compound; space group; case; method; result
La3Pt2Si2N3; I4/mmm; -; HSE; computed band gap with spin-orbit coupling 0.00 eV
Sc0.631Y0.369N; Fm-3m; random solid solution; HSE; "computed band gap with spin-orbit coupling 1.01 eV; least direct gap at the points calculated 1.77 eV; computed gap bowing -0.14 eV"